Q: What does r2SCAN shifted to the HSE06 gap give for triclinic FeLi4N2 (space group P-1)?
A: The computed E_onset − Eg is 0.35 eV, the photon energy at which the direct absorption coefficient reaches 10 μm⁻¹ is 2.18 eV, the linear absorption coefficient (direct transitions, 589 nm) is 6.9 per μm and the η_max of an ideal 0.5 μm thick solar cell (direct transitions only) is 19.8 %.

Task: estimate the PET-OMat-S (machine-learned potential) result for tetragonal ZnCoFeTi3 (space group I4/mmm).
Answer: bulk elastic modulus 138 GPa

Task: estimate the r2SCAN+rVV10 with HSE06 band edges result for R-3c Ga2O3(0001) on P-3m1 CaMg2As2(0001).
Answer: valence band discontinuity ΔEv (positive if higher in Ga2O3) -3.78 eV and conduction band discontinuity ΔEc (positive if higher in Ga2O3) -0.98 eV

Task: estimate the DFT-r2SCAN result for orthorhombic PtCoW2 (space group Pmm2).
Answer: length of lattice vector a 2.700 angstrom, unit cell dimension b 4.365 angstrom, unit cell dimension c 4.805 angstrom, density 18.23 g cm⁻³ and mean NN distance 2.681 angstrom

Task: estimate the DFT-PBEsol result for rhombohedral AuYSTe (space group R-3m).
Answer: bulk elastic modulus 71 GPa

Q: What does derived from perturbation theory for the dielectric response (r2SCAN) give for rock salt PbTe?
A: The greatest of the three principal refractive indices is 4.83 and the average transverse effective charge of lead is 5.77 e.

Q: What does r2SCAN+U give for Co2Mn3O8 (space group Pmn21)?
A: The C11 is 351 GPa, the C12 is 120 GPa, the C13 is 98.9 GPa, the C22 is 327 GPa, the C23 is 101 GPa and the C33 is 214 GPa.

Q: What does DFT-r2SCAN give for orthorhombic AlYO3 (space group Pmc2_1)?
A: The Psp is 73.8 μC cm⁻², the barrier height for polarisation switching, upper bound is 18.6 meV per atom, the upper bound to the double-well depth of the polar distortion is -6.6 meV per atom, the upper bound on the ideal switching field is 10.3 MV/cm and the energy of the nonpolar reference structure relative to the polar phase is -6.6 meV per atom.

Q: What does DFT-r2SCAN give for trigonal Co2ScYGe2 (space group P-3m1)?
A: The small-sphere absorption in water over the 400–700 nm range is 16 μm²/μm³ and the small-sphere absorption in water over the 700–1350 nm range is 6.9 μm²/μm³.

Q: What does DFT-r2SCAN give for tetragonal Pd4Rh4Ge (space group I4/mmm)?
A: The formation enthalpy is -0.05 eV/atom.

Task: estimate the r2SCAN+SOC result for CB electrons in rhombohedral NbBiBa2O6 (space group R-3).
Answer: S at carrier concentration 1e+18 cm⁻³ and T = 900 K -675 μV K⁻¹, S at carrier concentration 1e+19 cm⁻³ and T = 900 K -477 μV K⁻¹, S at carrier concentration 1e+20 cm⁻³ and T = 900 K -284 μV K⁻¹ and S at carrier concentration 1e+21 cm⁻³ and T = 900 K -118 μV K⁻¹

Task: estimate the DFT-HSE06 result for a N interstitial defect in a-O71.43Ta28.57 (remark: this method missed its lab check; a learned potential made the glass).
Answer: std. dev. over sites, vertical level vs. VBM, -3 → -2 0.19 eV